With r2SCAN, we obtain for Y2Cu5Bi (space group #38) a cell volume of 309.0 Å³, a number of atoms in the cell of 16 and a volume per atom of 19.31 Å³.
With PBEsol, we obtain for Hg3Se2S (space group #8) a cell volume of 331.8 Å³ and a number of formula units Z of 2.
With GAM, we obtain for BaSrLaRuO6 (space group #146) (remark: not the ground state) a cell volume (hexagonal axes) of 476.1 Å³ and a number of atoms in the cell of 30.
With PBE, we obtain for HfTa2TiO8 (space group #35) a cell volume (24 atoms) of 288.6 Å³ and a volume per atom of 12.03 Å³.
With PBE+D3(BJ), we obtain for germanium disulfide (space group #154) a cell volume (Z = 3) of 202.4 Å³ and a volume per atom of 22.49 Å³.
Calculations on InAl2PAs2 (space group #119) with PBEsol yield a cell volume of 283.1 Å³ and a number of formula units Z of 2.
With PBE+D3, we obtain for Sn3S4TeSe (space group #156) a cell volume of 228.2 Å³, a number of formula units Z of 1 and a volume per atom of 25.35 Å³.
With PET-OMat-S (machine-learned potential), we obtain for Pt2NiZn (space group #12) a cell volume (Z = 2) of 112.6 Å³.
With r2SCAN+D3(BJ), we obtain for Ag2CuSnSe4 (space group #121) a cell volume (Z = 2) of 398.8 Å³ and a volume per atom of 24.93 Å³.
Calculations on SrRh2GeSi (space group #129) with r2SCAN yield a cell volume of 180.6 Å³ and a number of atoms in the cell of 10.
Calculations on Rb3ReO5 (space group #19) with r2SCAN yield a cell volume of 846.4 Å³ and a number of formula units Z of 4.
With PBEsol, we obtain for ω-hafnium a cell volume (3 atoms) of 64.15 Å³.
With PBE+D3(BJ), we obtain for ZrSn2S6 (space group #12) a cell volume of 405.3 Å³, a number of formula units Z of 2 and a volume per atom of 22.52 Å³.
Calculations on BaCd (space group #221) with PET-MAD-S 1.6 (machine-learned potential) yield a cell volume of 75.13 Å³ and a number of formula units Z of 1.
Calculations on Mn3Co6Zn2Sb (space group #164) with PBE yield a cell volume (12 atoms) of 146.3 Å³ and a volume per atom of 12.19 Å³.
Calculations on Hf5Ru3 (space group #123) with MACE-MPA-0 (machine-learned potential) yield a cell volume of 145.5 Å³ and a number of atoms in the cell of 8.